Calculated properties

Within r2SCAN+rVV10, Gd(NO3)(OH)2 (P21) is found to have a largest spin magnetic moment in an atom-centered sphere of 6.89 Bohr magnetons and an E(best non-AM order) − E(best AM order) of -0.4 meV per magnetic atom.

Within r2SCAN with HSE06 band edges, a Hf vacancy defect (Vac_Hf) in Sr4Hf3SnO12 (P-1) (site 1b at 0 0 0.5) is found to have a trap level Et − Ev (-3/-4) of 1.95 eV and a trap depth Ec − Et (-3/-4) of 3.98 eV.

Within DFT-r2SCAN, NaPuW2O8 (I-4) is found to have an elastic modulus c16 of 19.6 GPa.

CsAu2F7 (C2/c) was studied in DFT-r2SCAN, where its hole eff. mass (b direction) equals 3.9 mₑ, its mh* (17° from c) equals 6.5 mₑ and its hole effective mass at 17 degrees from the direction perpendicular to the bc plane equals 20 mₑ.

Sr2ZnPN (P21/m) was studied in r2SCAN shifted to the HSE06 gap, where its calculated absorption onset energy minus bandgap equals 0.50 eV, its direct absorption edge (α = 10 μm⁻¹) equals 2.67 eV, its direct absorption coefficient at 589 nm equals 0.60 per μm and its ideal solar conversion efficiency of a 0.5 micron thick PV cell without phonon-assisted absorption equals 14.2 %.

Within DFT-HSE06, Li2MnF3 (P4/mmm) is found to have a calculated minimum direct energy gap of 2.16 eV, a crystal density of 2.97 g/cm^3 and an energy relative to competing phases of 160 meV atom⁻¹.

Sc2GeS4 (C2/m) was studied in DFT (LDA) (remark: doubtful: it includes the strain energy of another functional's geometry), where its ΔHf equals -1.5 eV per atom.

amorphous Ti10Te90 oxide was studied in r2SCAN+rVV10 (remark: a learned potential made the glass), where its harmonic cV at 500 K equals 0.445 J g⁻¹ K⁻¹ and its harmonic cV at 600 K equals 0.459 J g⁻¹ K⁻¹.

Within r2SCAN+U+rVV10, RbMnBr3 (P63/mmc) is found to have a mean Rb Bader volume of 30.0 Å³, a mean Mn Bader volume of 11.8 Å³ and a mean Br Bader volume of 37.0 Å³.

Within DFT-r2SCAN, TlTeS (P2_1/c) is found to have an average Tl-site bond length (5 nearest neighbors) of 2.794 Å.

Within DFT-r2SCAN, the alpha-manganese arsenide (0001) surface (outermost layer half a plane of As, subsurface Mn) is found to have a mean in-plane tensile surface stress of 0.7 N/m.

weberite strontium pyroantimonate (-1.6% biaxial strain in the (001) plane) was studied in RS-DDH, where its calculated smallest direct gap equals 4.899 eV.